r²SCAN with HSE06 band edges run on bismuth triborate (BiB3O6) (Pca2_1, no. 29), point defect v_O, 4a position with (x, y, z) = (0.21, 0.31, 0.54) finished: zero-phonon line energy E_ZPL for capture of a hole by the defect with charge 0 = 3.41 eV, relaxation energy for hole capture in charge state 0 = 1.20 eV, average phonon energy for hole capture in charge state 0 = 66 meV, classical hole capture barrier from the configuration coordinate diagram (initial charge 0) = 1.02 eV, emission peak energy for radiative hole capture in charge state 0 = 2.21 eV, emission bandwidth at 300 K for hole capture by a center of charge 0 = 0.72 eV